| compound | space group | theory | largest altermagnetic splitting [eV] | mean altermagnetic splitting [eV] | lead of the best altermagnetic order over the best other [meV per magnetic atom] |
|---|---|---|---|---|---|
| Ni2O12Te3Y2 | C2/m, monoclinic | r2SCAN+U | 0.08 | 0.012 | 0.9 |